Calculated properties

Pd₆Al (R3̄) | PBEsol | unit cell volume (hexagonal axes): 301.7 Å³ | number of formula units Z: 3 | volume per atom: 14.37 Å³
Ag5CuSn2 (Pmm2) | PBE | unit cell volume (Z = 1): 150.7 Å³
Sc₃CO₂ (Immm) | r2SCAN | conventional cell volume: 138.7 Å³ | number of atoms in the cell: 12
Ba₃MgFe₂O₉ (P3̄m1) | PET-OMat-S (machine-learned potential) | cell volume: 199.7 Å³ | number of formula units Z: 1
Mg₃Sb₂As₄ (P4̄3m) | PET-OMAD-S (machine-learned potential) | unit-cell volume (Z = 1): 248.7 Å³
BeTiO₃ (R3̄c) | PBE | unit cell volume (hexagonal axes): 277.2 Å³ | number of atoms in the cell: 30 | volume per atom: 9.240 Å³
RbCeSe₂ (P6₃/mmc) | r2SCAN+rVV10 | cell volume V (8 atoms): 263.1 Å³
Cu2PdO4 (P-1) | r2SCAN | volume of the conventional unit cell (Z = 1): 73.57 Å³
YScV₂O₈ (I4̄) | LDA | cell volume (Z = 2): 254.6 Å³
cubic diamond (C) | r2SCAN | unit-cell volume: 45.14 Å³ | number of atoms in the cell: 8 | volume per atom: 5.643 Å³
InGa₅PSb₅ (P3m1) | PET-MAD-S 1.6 (machine-learned potential) | conventional cell volume: 341.0 Å³ | number of atoms in the cell: 12 | volume per atom: 28.42 Å³
Sc₃Mo (Immm) | PBEsol | cell volume: 160.1 Å³ | number of formula units Z: 2
BeHgS₂ (P3m1) | PET-MAD-S 1.6 (machine-learned potential) | unit cell volume: 78.45 Å³ | number of formula units Z: 1
α-CO (P2₁3) | HSE06+D3 (remark: doubtful: two programs disagree under rVV10) | unit cell volume (Z = 4): 176.1 Å³ | volume per atom: 22.02 Å³
ZrPb₂S₅Se (P3m1) | LDA | cell volume: 204.3 Å³ | number of formula units Z: 1
NdAlH₆ (R3̄m) | CHGNet 0.3.0 (machine-learned potential) | cell volume (hexagonal axes, Z = 3): 225.1 Å³
LaNiPt₄ (P6/mmm) | r2SCAN | volume of the conventional unit cell (Z = 2): 213.0 Å³
TaVO₄ (P2/m) | PET-OMat-S (machine-learned potential) (remark: not the ground state) | conventional cell volume: 69.20 Å³ | number of formula units Z: 1
GaNbS2 (P-6m2) | r2SCAN | unit cell volume (4 atoms): 78.64 Å³
Ta₄CuNi₂ (Cmmm) | r2SCAN | unit cell volume: 206.4 Å³ | number of atoms in the cell: 14 | volume per atom: 14.74 Å³
NaAlBiH (P6₃mc) | WC | cell volume V (8 atoms): 188.1 Å³
Mg₃N₂ (R3̄c) | PET-OMAD-S (machine-learned potential) | cell volume V (hexagonal axes, 30 atoms): 361.6 Å³
Ta₄Nb₃ (I4/mmm) | PBEsol | unit cell volume: 246.6 Å³ | number of atoms in the cell: 14
Mg₂Zn₄SSe₅ (Cm) | r2SCAN | unit-cell volume (Z = 2): 558.4 Å³